Calculations on ferroelectric orthorhombic HfO2(100) on a body-centered cubic Ta(100) substrate with r2SCAN+rVV10 (remark: an idealized interface; this method failed its lab check) yield a reciprocal of the relaxed-ion interface capacitance per unit area of -0.3 m²/F and a relaxed-ion equivalent oxide thickness change ΔEOT of -0.1 Å.

With HSE06 + spin-orbit coupling, we obtain for electrons in SrGaSn (space group P63/mmc) a Seebeck coefficient S at T = 900 K and doping concentration 1e+18 cm⁻³ of -27 μV/K, a Seebeck coefficient S at T = 900 K and doping concentration 1e+19 cm⁻³ of -27 μV/K, a Seebeck coefficient S at T = 900 K and doping concentration 1e+20 cm⁻³ of -28 μV/K and a Seebeck coefficient S at T = 900 K and doping concentration 1e+21 cm⁻³ of -39 μV/K.

With DFT (r2SCAN), we obtain for BaCa3Se4 (space group Cmmm) (on the lattice of BaCa3S4) a lowest zone-center optical phonon frequency (negative if imaginary) of 70.36 cm⁻¹, an average electronic part of the relative permittivity of 5.377 and a n_avg (long-wavelength limit, mean over directions) of 2.319.

With DFT (r2SCAN), we obtain for the Ru_Fe defect in FePt2Cu (space group Pmmm, no. 47) (sublattice concentration 1/8) a density of states N(E) averaged over approximately EF ± 0.4 eV of 0.550 states/eV per atom, a degree of spin polarisation around EF of -2.01 %, a total spin magnetic moment of the cell of 1.692 μ_B and a largest atomic spin magnetic moment of 3.522 μ_B.

Calculations on calcium silicon nitride (space group P212121, no. 19) with r2SCAN+U, at the ground state's structure yield an estimated energy separation from the Ce³⁺ 5d state to the conduction band minimum of 0.89 eV.

With DFT-PBEsol, we obtain for Na3LiBe2S4 (space group Cm, no. 8) (remark: doubtful) a directionally averaged hole effective mass (harmonic mean) of 2.037 m0.

With r2SCAN+rVV10 with HSE06 band edges, we obtain for the C_i defect in tungstenite (tungsten(IV) sulfide) (space group P63/mmc, no. 194) (in the growth limit that most favours this defect) a defect formation energy ΔHD,q (q = +1, EF = EV) of 4.08 eV, a defect formation energy ΔHD,q (q = 0, EF = EV) of 3.74 eV, a defect formation energy ΔHD,q (q = -1, EF = EV) of 4.37 eV and a defect formation energy ΔHD,q (q = -2, EF = EV) of 5.56 eV.

With PET-OMat-S (machine-learned potential), we obtain for Fe3CoPd4Mn4Ni4 (space group P2/m, no. 10) a bulk modulus of 102 GPa.

Calculations on Ra2LaRuO6 (space group Fm-3m, no. 225) with DFT (r2SCAN) (remark: not the ground state) yield a total magnetic moment per atom of 0.3 μB per atom.

With HSE06 with spin-orbit coupling where it matters, averaged at 300 K, over all directions, we obtain for Sr4Sb2Se (space group Pbam, no. 55) a direction-averaged hole mass from HSE06 of 0.65 m0.

With r2SCAN+rVV10, we obtain for KScIn2Cl6 (space group R-3, no. 148) an occupation n_3p per Cl atom of 5.5 and a centroid of the occupied Cl 3p PDOS (E_VBM = 0) of -2.44 eV.

Calculations on valence-band holes in AuAsO4 (space group C2/c, no. 15) with HSE06 + spin-orbit coupling yield a Seebeck coefficient S at T = 900 K and doping concentration 1e+18 cm⁻³ of 824 μV/K, a Seebeck coefficient S at T = 900 K and doping concentration 1e+19 cm⁻³ of 626 μV/K, a Seebeck coefficient S at T = 900 K and doping concentration 1e+20 cm⁻³ of 427 μV/K and a Seebeck coefficient S at T = 900 K and doping concentration 1e+21 cm⁻³ of 229 μV/K.

Calculations on Zr5Ga3(10-11) (space group P63/mcm, no. 193) (a half-occupied layer of Zr termination above Ga, Zr, ZrGa, Zr, Ga and 2 Zr) with DFT (r2SCAN) yield a vacuum work function of 3.5 eV.

Calculations on Al2O3 with a crystalline YZrN2 overlayer, with 7 O/nm² at the interface with r2SCAN with HSE06 band edges (remark: a learned potential made the glass; doubtful) yield a p-SBH of 2.241 eV.

With hybrid DFT (HSE06), we obtain for W2MoGe3Si3(1 1 0) (space group I4mm, no. 107) (9.2 Å thick) a vacuum work function of 4.3 eV.

Calculations on Hf2GeAs (space group R-3m, no. 166) with DFT (r2SCAN) yield an interband part of Im ε(ω) at a photon energy of 0.5 eV of 10, an interband part of Im ε(ω) at a photon energy of 0.75 eV of 7.3, an interband part of Im ε(ω) at a photon energy of 1 eV of 7.3, an interband part of Im ε(ω) at a photon energy of 1.25 eV of 8.5, an interband part of Im ε(ω) at a photon energy of 1.5 eV of 9.1 and an interband part of Im ε(ω) at a photon energy of 2 eV of 12.

With DFT (r2SCAN), we obtain for CrN (space group P63/mmc) (at 300 K) a frequency below which phonons contribute 50% of κL in 100 nm grains of 203 cm⁻¹ and a frequency below which phonons contribute 90% of κL in 100 nm grains of 334 cm⁻¹.

With PBE0+SOC, we obtain for calcium orthosilicate (space group Fddd, no. 70) a theoretical lowest direct bandgap of 6.949 eV, a Hill shear modulus of 49.17 GPa, an E_Hill of 127.7 GPa, a Poisson's ratio (Voigt–Reuss–Hill average) of 0.298, a longitudinal sound velocity vl (polycrystalline) of 7.417 km/s and a vt (polycrystal) of 3.978 km/s. In experiments on Ca2SiO4 (phase not stated), the Young's modulus is 140 GPa.

Calculations on Li2Bi2O2SSe (space group P4mm, no. 99) with DFT (r2SCAN) (remark: doubtful: it includes the strain energy of another functional's geometry) yield a ΔHf of -1.2 eV per atom.

With r2SCAN with HSE06 band edges, we obtain for Ni on Ta's site in Ca2Ta2O7 (space group C2/m) (remark: further charges may be stable) a (+2/+1) CTL below the CBM of 5.21 eV, a (+1/0) CTL above the VBM of 1.34 eV, a (+1/0) CTL below the CBM of 4.91 eV, a (0/-1) CTL above the VBM of 1.80 eV and a (0/-1) CTL below the CBM of 4.45 eV.

With DFT (r2SCAN), we obtain for SrPd2P4 (space group Fddd, no. 70) a bulk modulus of 102 GPa.

With DFT (r2SCAN), we obtain for UPd2Si2 (space group I4/mmm) a mean Bader basin volume V_Bader of U of 20.6 Å³, a mean Bader basin volume V_Bader of Pd of 17.7 Å³ and a mean Bader basin volume V_Bader of Si of 15.0 Å³.

Calculations on AgGaTeSe (space group Cc, no. 9) with HSE06 + spin-orbit coupling yield an intrinsic S at T = 600 K (DOS scattering model) of -995 μV/K and an intrinsic S at T = 900 K (DOS scattering model) of -675 μV/K.

With hybrid DFT (HSE06), we obtain for Bi2HfTiO7 (space group Imma, no. 74) a theoretical min. direct gap of 3.82 eV, a theoretical Eg^SOC of 3.17 eV, a calculated density of 8.72 g/cm3 and an energy relative to competing phases of 70 meV/atom.

Calculations on Ta2Ge (space group I4/mcm, no. 140) with DFT (r2SCAN) yield a resistivity–mean free path product along the worst axis of 18.7 ×10⁻¹⁶ Ω m².

Calculations on BaCaZnAs2 (space group Cmc21, no. 36) (temp. 300 K) with r2SCAN+rVV10 yield a frequency below which phonons contribute 50% of κL in 100 nm grains of 54 cm⁻¹ and a frequency below which phonons contribute 90% of κL in 100 nm grains of 141 cm⁻¹.

With DFT (r2SCAN), we obtain for YAl7N8 (space group Cm, no. 8) a mass-specific isochoric heat capacity at 298 K of 0.652 kJ/(kg K).

Calculations on PtS2Cl6 (space group P-1) with B3PW91 yield a theoretical lowest direct bandgap of 3.438 eV.

With r2SCAN+rVV10, we obtain for SrNdAgSe2S (space group Cmcm, no. 63) (remark: 4f levels left out) an energy above the hull (EAH) of 11 meV/atom and a calculated density of 5.80 g/cm3.

With DFT (r2SCAN), we obtain for the (10-1) surface of MgWN2 (space group P21/m) a vacuum work function of 3.5 eV.

With r2SCAN+U, we obtain for Na4CuTeO6 (space group C2/c, no. 15) a valence band edge splitting ΔEv between spin channels of 0.29 eV and an energy of the other spin channel's band edge above the conduction band minimum of 0.54 eV.

Calculations on BaF (space group Fddd) with DFT (r2SCAN) yield a ΔHf of -3.1 eV per atom.